{"compound": "tetragonal PbTiO3", "space_group": "P4mm", "system": "O 1s core level, reference: IrO2, in space group 136", "method": "DFT (r2SCAN)", "E_B measured from E_VBM [eV]": 528.43, "binding energy shift ΔE_B [eV]": -1.57, "initial-state term of the binding energy shift ΔE_B [eV]": -2.51, "final-state contribution to the core-level shift [eV]": 0.95}
{"compound": "Ge3 O8 Sn1", "space_group": "Immm", "system": "O 1s core level, reference: IrO2, in space group 136", "method": "DFT (r2SCAN)", "E_B measured from E_VBM [eV]": 529.13, "binding energy shift ΔE_B [eV]": -0.87, "initial-state term of the binding energy shift ΔE_B [eV]": -2.71, "final-state contribution to the core-level shift [eV]": 1.84}